| compound | symmetry | method | conventional cell volume (Z = 2) [Å³] |
|---|---|---|---|
| monoclinic Cl1 Hg1 I3 In2 Pb1 | #8 | GGA-PBEsol | 532.9 |